{"formula": "VPS4", "sg": "C2/m", "xc": "r2SCAN+rVV10", "E_hull [meV per atom]": 0.0, "energy of cohesion [eV per atom]": 4.14, "D_calc [g cm⁻³]": 2.83}
{"formula": "Y2MgRhO6", "sg": "No. 146", "xc": "r2SCAN meta-GGA", "E_hull [meV per atom]": 84, "energy of cohesion [eV per atom]": 6.00, "D_calc [g cm⁻³]": 5.66}
{"formula": "TlMgScTe3", "sg": "P21/m", "xc": "r2SCAN+rVV10", "E_hull [meV per atom]": 55, "energy of cohesion [eV per atom]": 3.66, "D_calc [g cm⁻³]": 5.66, "formation energy with SOC [eV per atom]": -0.977}
{"formula": "C15H12ClN3O4", "sg": "Cc", "xc": "r2SCAN+rVV10", "E_hull [meV per atom]": 389, "energy of cohesion [eV per atom]": 5.00, "D_calc [g cm⁻³]": 1.62}
{"formula": "BaGeF6 (barium hexafluorogermanate)", "sg": "No. 166", "xc": "r2SCAN meta-GGA", "E_hull [meV per atom]": 63, "energy of cohesion [eV per atom]": 4.71, "D_calc [g cm⁻³]": 4.74, "experiment": "density = 4.56 g/cm³"}
{"formula": "BaCa6O(PO4)4", "sg": "No. 166", "xc": "r2SCAN meta-GGA", "E_hull [meV per atom]": 0.0, "energy of cohesion [eV per atom]": 5.90, "D_calc [g cm⁻³]": 3.53}
{"formula": "Ce(CN2)F", "sg": "No. 63", "xc": "r2SCAN meta-GGA", "E_hull [meV per atom]": 0.0, "energy of cohesion [eV per atom]": 6.24, "D_calc [g cm⁻³]": 5.11}
{"formula": "ZnBeF4 (zinc tetrafluoroberyllate)", "sg": "No. 82", "xc": "r2SCAN meta-GGA", "E_hull [meV per atom]": 98, "energy of cohesion [eV per atom]": 4.41, "D_calc [g cm⁻³]": 2.58}
{"formula": "Mg(XeF2)2(AsF6)2", "sg": "Pbam", "xc": "r2SCAN+rVV10", "E_hull [meV per atom]": 0.0, "energy of cohesion [eV per atom]": 3.14, "D_calc [g cm⁻³]": 3.70, "formation energy with SOC [eV per atom]": -2.094}
{"formula": "C4H4O4Br2", "sg": "No. 15", "xc": "r2SCAN+rVV10", "E_hull [meV per atom]": 132, "energy of cohesion [eV per atom]": 4.55, "D_calc [g cm⁻³]": 2.70}
{"formula": "TaHI6", "sg": "No. 2", "xc": "r2SCAN+rVV10", "E_hull [meV per atom]": 26, "energy of cohesion [eV per atom]": 2.79, "D_calc [g cm⁻³]": 5.57, "formation energy with SOC [eV per atom]": -0.361}
{"formula": "CePa3O8", "sg": "R-3m", "xc": "r2SCAN meta-GGA", "E_hull [meV per atom]": 15, "energy of cohesion [eV per atom]": 7.72, "D_calc [g cm⁻³]": 9.68, "formation energy with SOC [eV per atom]": -3.922}
{"formula": "NiAl2Cr3S8", "sg": "No. 160", "xc": "r2SCAN meta-GGA", "E_hull [meV per atom]": 0.0, "energy of cohesion [eV per atom]": 4.35, "D_calc [g cm⁻³]": 3.59}
{"formula": "SrCaOTe", "sg": "No. 129", "xc": "r2SCAN meta-GGA", "E_hull [meV per atom]": 97, "energy of cohesion [eV per atom]": 4.78, "D_calc [g cm⁻³]": 4.50, "formation energy with SOC [eV per atom]": -2.529}
{"formula": "CoPtF6", "sg": "No. 148", "xc": "r2SCAN+U", "E_hull [meV per atom]": 0.0, "D_calc [g cm⁻³]": 6.19, "formation energy with SOC [eV per atom]": -1.904, "experiment": "density = 6.09 g/cm³ (LiSbF6 type, powder)"}
{"formula": "Ag2MnSiSe4", "sg": "No. 121", "xc": "r2SCAN+rVV10", "E_hull [meV per atom]": 43, "energy of cohesion [eV per atom]": 3.62, "D_calc [g cm⁻³]": 5.22}
{"formula": "Rb2HgMnCl6", "sg": "No. 225", "xc": "r2SCAN+U+rVV10", "E_hull [meV per atom]": 24, "D_calc [g cm⁻³]": 3.91, "formation energy with SOC [eV per atom]": -1.642}
{"formula": "NaUO3", "sg": "R3c", "xc": "r2SCAN+U", "E_hull [meV per atom]": 5, "D_calc [g cm⁻³]": 7.15, "experiment": "NaUO3 (orthorhombic CaTiO3 type, Pnma): density = 7.2 g/cm³ (X-ray density, X-ray powder diffraction)"}
{"formula": "RaAuF6", "sg": "No. 2", "xc": "r2SCAN meta-GGA", "E_hull [meV per atom]": 0.0, "energy of cohesion [eV per atom]": 3.56, "D_calc [g cm⁻³]": 7.20, "formation energy with SOC [eV per atom]": -2.316}
{"formula": "NiFeGaO4", "sg": "No. 74", "xc": "r2SCAN+U", "E_hull [meV per atom]": 18, "D_calc [g cm⁻³]": 5.73}
{"formula": "Cs2BeSe2", "sg": "No. 65", "xc": "r2SCAN+rVV10", "E_hull [meV per atom]": 84, "energy of cohesion [eV per atom]": 3.35, "D_calc [g cm⁻³]": 4.06}
{"formula": "CaHgF5", "sg": "C2/c", "xc": "r2SCAN meta-GGA", "E_hull [meV per atom]": 84, "energy of cohesion [eV per atom]": 3.45, "D_calc [g cm⁻³]": 4.65, "formation energy with SOC [eV per atom]": -2.469}
{"formula": "Li3SrOsN3", "sg": "R-3", "xc": "r2SCAN meta-GGA", "E_hull [meV per atom]": 20, "energy of cohesion [eV per atom]": 4.17, "D_calc [g cm⁻³]": 5.81, "formation energy with SOC [eV per atom]": -0.548}
{"formula": "CrN6H18I7", "sg": "No. 12", "xc": "r2SCAN+U+rVV10", "E_hull [meV per atom]": 18, "D_calc [g cm⁻³]": 3.48, "formation energy with SOC [eV per atom]": -0.470}